Calculated properties

When glassy Fe0.83B0.12P0.05 is calculated with r2SCAN (remark: a learned potential made the glass), the S_vib at T = 300 K is 3.21 k_B per atom and the zero-point vibrational energy is 44.8 meV atom⁻¹.
When Ga0.59Sn0.41Ox glass is calculated with r2SCAN+rVV10 (remark: a learned potential made the glass), the S_vib at T = 300 K is 2.31 k_B per atom and the zero-point vibrational energy is 70.4 meV atom⁻¹.
We ran r2SCAN on amorphous Ta61Zr26N13 (remark: a learned potential made the glass; some cells are partly ordered) and found that its S_vib at T = 300 K is 4.29 k_B per atom and its zero-point vibrational energy is 33.2 meV atom⁻¹.
When silicon-carbon glass (66 at.% Si and 34 at.% C, ρ = 2.531 g/cm³) is calculated with r2SCAN+rVV10 (remark: a learned potential made the glass), the S_vib at T = 300 K is 1.68 k_B per atom and the zero-point vibrational energy is 84.1 meV atom⁻¹.
We ran r2SCAN+rVV10 on amorphous In80Al13Zn7 oxide (remark: a learned potential made the glass) and found that its S_vib at T = 300 K is 2.57 k_B per atom and its zero-point vibrational energy is 63.5 meV atom⁻¹.
We ran r2SCAN+rVV10 on Hf0.8Ta0.15Zr0.05Ox glass (remark: a learned potential made the glass) and found that its S_vib at T = 300 K is 2.43 k_B per atom and its zero-point vibrational energy is 68.6 meV atom⁻¹.
We ran r2SCAN+rVV10 on strontium-titanium-oxygen glass (20 at.% Sr, 20 at.% Ti and 60 at.% O) (remark: a learned potential made the glass) and found that its S_vib at T = 300 K is 2.62 k_B per atom and its zero-point vibrational energy is 64.2 meV atom⁻¹.
When Hf0.42La0.31Al0.15Zr0.12Ox glass is calculated with r2SCAN+rVV10 (remark: a learned potential made the glass), the S_vib at T = 300 K is 2.54 k_B per atom and the zero-point vibrational energy is 65.1 meV atom⁻¹.
We ran r2SCAN+rVV10 on Se0.54Ge0.38S0.08 glass (remark: a learned potential made the glass) and found that its S_vib at T = 300 K is 4.63 k_B per atom and its zero-point vibrational energy is 29.6 meV atom⁻¹.
When amorphous W45B32Ta23 is calculated with r2SCAN (remark: a learned potential made the glass), the S_vib at T = 300 K is 3.34 k_B per atom and the zero-point vibrational energy is 50.4 meV atom⁻¹.
When zirconium lutetium oxynitride glass (Zr0.67Lu0.33O0.734N0.734) is calculated with r2SCAN+rVV10 (remark: a learned potential made the glass), the S_vib at T = 300 K is 2.50 k_B per atom and the zero-point vibrational energy is 64.8 meV atom⁻¹.
When glassy Fe0.83B0.17 is calculated with r2SCAN (remark: a learned potential made the glass), the S_vib at T = 300 K is 3.05 k_B per atom and the zero-point vibrational energy is 47.2 meV atom⁻¹.